When NaSbTe2 (space group #166) (temperature: 300, doping: 21) is calculated with DFT-r2SCAN, the complexity factor with 10²¹ electrons per cm³ at 300 K is 1.3, the ratio of the best axis's peak power factor with electrons at 300 K to the worst axis's at that doping is 1.0, the complexity factor with 10²¹ holes per cm³ at 300 K is 10.8 and the ratio of the best axis's peak power factor with holes at 300 K to the worst axis's at that doping is 2.9.